DFT results

DFT (r2SCAN) predicts that CoFeTiHf [#216] has an electron occupation of the 3d subshell per cobalt atom of 7.8 and an occupied Co 3d band centre relative to E_F of -2.37 eV. DFT (PBEsol) predicts that the (110) surface plane of Ga16Rh7Zr6 [#225] has a surface energy of 1.6 J/m2. DFT (r2SCAN) gives Ta4N3 [#139] a room-temperature resistivity of 31 μΩ-cm. DFT (r2SCAN) gives Hf2CeBa3O9 [#164] an electron occupation of the 5d subshell per hafnium atom of 1.8, an occupied Hf 5d band centre relative to the VBM of -2.64 eV, an electron occupation of the 2p subshell per oxygen atom of 5.0 and an occupied O 2p band centre relative to the VBM of -1.58 eV. r2SCAN+rVV10 shifted to the HSE06 gap predicts that Sr4As2O [#139] has an index of refraction at 589 nm for light polarized perpendicular to the c-axis of 3.10 and an index of refraction for c-polarized light (589 nm) of 2.83. DFT (PBEsol) predicts that AgLaSn [P4/nmm] has an average volume per atom of 26 Å^3/atom. r2SCAN+rVV10 gives Ba3GeO [#140] a percentage change in lattice constant a for a volume change of 1% of 0.37 and a Δc/c (%) per 1% ΔV/V of 0.26. PBE0 gives Ag on Zn's site next to Ga on Zn's site in wurtzite ZnO [P63mc] a (+/0) charge transition level above the VBM of 1.13 eV. DFT (r2SCAN) predicts that an In substitutional on Zn in Zn2TiMg [#123] (on 1 of 16 sublattice sites) has a unit cell dimension a of 4.367 angstrom, a unit-cell edge length c of 3.401 angstrom, a mean dopant–neighbour distance over the 14 closest atoms of 2.998 angstrom and a lattice volume change on a per-atom basis of 1.739 %. DFT (r2SCAN) gives Ga2Au6Mn [#15] an electron occupation of the 4p subshell per gallium atom of 2.4 and an occupied Ga 4p band centre relative to E_F of -4.22 eV. r2SCAN+rVV10 gives C11H7Br2N5O6 [#2] an average volume per atom of 12 Å^3/atom. hybrid DFT (HSE06) predicts that the (100) surface plane of InRh2Hf2 [#127] (thickness t = 3.8 Å) has an E_vac − E_F of 4.2 eV.